Calculated properties

[HSE06+SOC] smithsonite (zinc carbonate), free carriers (electrons): highest power factor over relaxation time (300 K) = 7.1 ×10¹⁰ W/(m K² s), highest power factor over relaxation time (600 K) = 19 ×10¹⁰ W/(m K² s), highest power factor over relaxation time (900 K) = 35 ×10¹⁰ W/(m K² s)
[HSE06+SOC] cubic ordered In0.875Ga0.125P (F-43m, no. 216), free carriers (electrons): highest power factor over relaxation time (with a coefficient of at least 100 microvolt per K, 900 K) = 6.0 ×10¹⁰ W/(m K² s)
[r²SCAN+SOC] skutterudite iridium triantimonide, hole carriers (remark: The undoped crystal's own electrons and holes change the coefficient by 10 μV/K or more up to 10¹⁸ per cm³ at 600 K and up to 10¹⁸ at 900 K, and the second set's often at heavier doping and lower temperature too. Those values hang on the gap, and on giving electrons and holes the same relaxation time. HSE06 gives these bands a gap of 0.70 eV): highest power factor over relaxation time (300 K) = 0.93 ×10¹⁰ W/(m K² s), highest power factor over relaxation time (600 K) = 2.7 ×10¹⁰ W/(m K² s), highest power factor over relaxation time (900 K) = 7.2 ×10¹⁰ W/(m K² s)
[HSE06+SOC] orthorhombic LaOSe (Cmce, no. 64), hole carriers: highest power factor over relaxation time (300 K) = 8.4 ×10¹⁰ W/(m K² s), highest power factor over relaxation time (600 K) = 17 ×10¹⁰ W/(m K² s), highest power factor over relaxation time (900 K) = 25 ×10¹⁰ W/(m K² s)
[r²SCAN+SOC] rhombohedral BaSr(SeO4)2 (R-3, no. 148), hole carriers (remark: The holes are so heavy that they may hop rather than move in bands, which the calculation assumes): highest power factor over relaxation time (300 K) = 14 ×10¹⁰ W/(m K² s), highest power factor over relaxation time (600 K) = 17 ×10¹⁰ W/(m K² s), highest power factor over relaxation time (900 K) = 16 ×10¹⁰ W/(m K² s)
[HSE06+SOC] In2Te2S (Imm2), electrons: highest power factor over relaxation time (300 K) = 11 ×10¹⁰ W/(m K² s), highest power factor over relaxation time (600 K) = 35 ×10¹⁰ W/(m K² s), highest power factor over relaxation time (900 K) = 65 ×10¹⁰ W/(m K² s)
[r²SCAN+SOC] BaNi2S4 (P21/m), electrons (remark: The undoped crystal's own electrons and holes change the coefficient by 10 μV/K or more up to 10¹⁸ per cm³ at 600 K and up to 10¹⁹ at 900 K, and the second set's often at heavier doping and lower temperature too. Those values hang on the gap, and on giving electrons and holes the same relaxation time. r2SCAN usually makes a gap too narrow. HSE06 gives these bands a gap of 1.95 eV): highest power factor over relaxation time (300 K) = 10 ×10¹⁰ W/(m K² s), highest power factor over relaxation time (600 K) = 21 ×10¹⁰ W/(m K² s), highest power factor over relaxation time (900 K) = 29 ×10¹⁰ W/(m K² s)
[r²SCAN+SOC] triclinic In2O(AsO4) (P-1, no. 2), free carriers (electrons): highest power factor over relaxation time (300 K) = 6.2 ×10¹⁰ W/(m K² s), highest power factor over relaxation time (600 K) = 16 ×10¹⁰ W/(m K² s), highest power factor over relaxation time (900 K) = 25 ×10¹⁰ W/(m K² s)
[hybrid DFT (HSE06)] Ba2DySbO6 (Fm-3m), electrons: highest power factor over relaxation time (300 K) = 5.7 ×10¹⁰ W/(m K² s), highest power factor over relaxation time (600 K) = 20 ×10¹⁰ W/(m K² s), highest power factor over relaxation time (900 K) = 41 ×10¹⁰ W/(m K² s)
[r²SCAN+SOC] SrCl2·6H2O (P321), electrons: highest power factor over relaxation time (300 K) = 2.8 ×10¹⁰ W/(m K² s), highest power factor over relaxation time (600 K) = 7.9 ×10¹⁰ W/(m K² s), highest power factor over relaxation time (900 K) = 14 ×10¹⁰ W/(m K² s)
[HSE06+SOC] monoclinic Li2ZrF6 (lithium hexafluorozirconate) (C2/c, no. 15), free carriers (electrons) (remark: The electrons are so heavy that they may hop rather than move in bands, which the calculation assumes): highest power factor over relaxation time (300 K) = 8.4 ×10¹⁰ W/(m K² s), highest power factor over relaxation time (600 K) = 7.9 ×10¹⁰ W/(m K² s), highest power factor over relaxation time (900 K) = 6.8 ×10¹⁰ W/(m K² s)
[r²SCAN+SOC] ordered Hf0.5Zr0.5O2 (P-1, no. 2), free carriers (electrons): highest power factor over relaxation time (300 K) = 7.9 ×10¹⁰ W/(m K² s), highest power factor over relaxation time (600 K) = 21 ×10¹⁰ W/(m K² s), highest power factor over relaxation time (900 K) = 33 ×10¹⁰ W/(m K² s)
[r²SCAN+SOC] BaCu2S2 (Pnma), electrons: highest power factor over relaxation time (300 K) = 12 ×10¹⁰ W/(m K² s), highest power factor over relaxation time (600 K) = 26 ×10¹⁰ W/(m K² s), highest power factor over relaxation time (900 K) = 37 ×10¹⁰ W/(m K² s)
[r²SCAN+SOC] Cs2NaErCl6 (Fm-3m), electrons: highest power factor over relaxation time (300 K) = 11 ×10¹⁰ W/(m K² s), highest power factor over relaxation time (600 K) = 25 ×10¹⁰ W/(m K² s), highest power factor over relaxation time (900 K) = 31 ×10¹⁰ W/(m K² s)
[HSE06+SOC] Zr2TlC (P63/mmc), holes: highest power factor over relaxation time (600 K) = 3.2 ×10¹⁰ W/(m K² s), highest power factor over relaxation time (900 K) = 5.6 ×10¹⁰ W/(m K² s)
[HSE06+SOC] monoclinic TeO2 (tellurium dioxide) (C2/c, no. 15), free carriers (electrons): highest power factor over relaxation time (with a coefficient of at least 100 microvolt per K, 600 K) = 23 ×10¹⁰ W/(m K² s)
[r²SCAN+SOC] monoclinic YAl3O6 (C2/c, no. 15), hole carriers: highest power factor over relaxation time (300 K) = 9.7 ×10¹⁰ W/(m K² s), highest power factor over relaxation time (600 K) = 17 ×10¹⁰ W/(m K² s), highest power factor over relaxation time (900 K) = 20 ×10¹⁰ W/(m K² s)
[r²SCAN+SOC] trigonal SrTiTeO6 (P312, no. 149), free carriers (electrons): highest power factor over relaxation time (300 K) = 5.3 ×10¹⁰ W/(m K² s), highest power factor over relaxation time (600 K) = 14 ×10¹⁰ W/(m K² s), highest power factor over relaxation time (900 K) = 20 ×10¹⁰ W/(m K² s)
[HSE06+SOC] tetragonal CuHg2GaS4 (I-4, no. 82), free carriers (electrons): highest power factor over relaxation time (300 K) = 1.3 ×10¹⁰ W/(m K² s), highest power factor over relaxation time (600 K) = 3.6 ×10¹⁰ W/(m K² s), highest power factor over relaxation time (900 K) = 6.6 ×10¹⁰ W/(m K² s)
[HSE06+SOC] tetragonal SrLa2S2F4 (I4/mmm, no. 139), hole carriers: highest power factor over relaxation time (300 K) = 8.9 ×10¹⁰ W/(m K² s), highest power factor over relaxation time (600 K) = 20 ×10¹⁰ W/(m K² s), highest power factor over relaxation time (900 K) = 42 ×10¹⁰ W/(m K² s)
[HSE06+SOC] nalipoite (NaLi2PO4), free carriers (electrons): highest power factor over relaxation time (300 K) = 3.1 ×10¹⁰ W/(m K² s), highest power factor over relaxation time (600 K) = 8.8 ×10¹⁰ W/(m K² s), highest power factor over relaxation time (900 K) = 16 ×10¹⁰ W/(m K² s)
[HSE06+SOC] monoclinic RbSH (rubidium hydrosulfide) (P21/m, no. 11), hole carriers: highest power factor over relaxation time (300 K) = 8.6 ×10¹⁰ W/(m K² s), highest power factor over relaxation time (600 K) = 21 ×10¹⁰ W/(m K² s), highest power factor over relaxation time (900 K) = 29 ×10¹⁰ W/(m K² s)
[r²SCAN+SOC] ZnInGaTe2Se2 (C2), holes: highest power factor over relaxation time (300 K) = 8.6 ×10¹⁰ W/(m K² s), highest power factor over relaxation time (600 K) = 26 ×10¹⁰ W/(m K² s), highest power factor over relaxation time (900 K) = 40 ×10¹⁰ W/(m K² s)
[HSE06+SOC] orthorhombic Rb2S3 (rubidium trisulfide) (Cmc21, no. 36), hole carriers: highest power factor over relaxation time (300 K) = 7.4 ×10¹⁰ W/(m K² s), highest power factor over relaxation time (600 K) = 7.8 ×10¹⁰ W/(m K² s), highest power factor over relaxation time (900 K) = 6.9 ×10¹⁰ W/(m K² s)
[r²SCAN+SOC] CuP2 (P21/c), electrons (remark: The undoped crystal's own electrons and holes change the coefficient by 10 μV/K or more up to 10¹⁸ per cm³ at 900 K, and the second set's often at heavier doping and lower temperature too. Those values hang on the gap, and on giving electrons and holes the same relaxation time. r2SCAN usually makes a gap too narrow. HSE06 gives these bands a gap of 1.52 eV): highest power factor over relaxation time (300 K) = 9.5 ×10¹⁰ W/(m K² s), highest power factor over relaxation time (600 K) = 35 ×10¹⁰ W/(m K² s), highest power factor over relaxation time (900 K) = 70 ×10¹⁰ W/(m K² s)
[r²SCAN+SOC] orthorhombic Na2AuAs (Cmcm, no. 63), hole carriers (remark: The undoped crystal's own electrons and holes change the coefficient by 10 μV/K or more up to 10¹⁹ per cm³ at 600 K and up to 10¹⁹ at 900 K, and the second set's often at heavier doping and lower temperature too. Those values, of which some even have their sign reversed, hang on the gap, and on giving electrons and holes the same relaxation time. r2SCAN usually makes a gap too narrow. HSE06 gives these bands a gap of 0.69 eV): highest power factor over relaxation time (300 K) = 23 ×10¹⁰ W/(m K² s), highest power factor over relaxation time (600 K) = 40 ×10¹⁰ W/(m K² s), highest power factor over relaxation time (900 K) = 54 ×10¹⁰ W/(m K² s)
[HSE06+SOC] hexagonal zirconium monoxide, free carriers (electrons): highest power factor over relaxation time (300 K) = 1.0 ×10¹⁰ W/(m K² s), highest power factor over relaxation time (600 K) = 3.1 ×10¹⁰ W/(m K² s), highest power factor over relaxation time (900 K) = 8.0 ×10¹⁰ W/(m K² s)
[HSE06+SOC] orthorhombic BaAg2SiSe4 (I222, no. 23), free carriers (electrons): highest power factor over relaxation time (with a coefficient of at least 100 microvolt per K, 300 K) = 2.1 ×10¹⁰ W/(m K² s), highest power factor over relaxation time (with a coefficient of at least 100 microvolt per K, 600 K) = 9.4 ×10¹⁰ W/(m K² s)
[HSE06+SOC] monoclinic Ba2GeO4 (barium orthogermanate) (P21/c, no. 14), hole carriers: highest power factor over relaxation time (300 K) = 5.8 ×10¹⁰ W/(m K² s), highest power factor over relaxation time (600 K) = 8.3 ×10¹⁰ W/(m K² s), highest power factor over relaxation time (900 K) = 10 ×10¹⁰ W/(m K² s)
[r²SCAN+SOC] LiCa3SbO6 (R-3c), holes: highest power factor over relaxation time (300 K) = 23 ×10¹⁰ W/(m K² s), highest power factor over relaxation time (600 K) = 32 ×10¹⁰ W/(m K² s), highest power factor over relaxation time (900 K) = 32 ×10¹⁰ W/(m K² s)
[r²SCAN+SOC] triclinic In2O(PO4) (P-1, no. 2), hole carriers: highest power factor over relaxation time (300 K) = 11 ×10¹⁰ W/(m K² s), highest power factor over relaxation time (600 K) = 17 ×10¹⁰ W/(m K² s), highest power factor over relaxation time (900 K) = 18 ×10¹⁰ W/(m K² s)
[r²SCAN+SOC] rhombohedral BaSeF6 (R-3m, no. 166), free carriers (electrons): highest power factor over relaxation time (300 K) = 21 ×10¹⁰ W/(m K² s), highest power factor over relaxation time (600 K) = 33 ×10¹⁰ W/(m K² s), highest power factor over relaxation time (900 K) = 36 ×10¹⁰ W/(m K² s)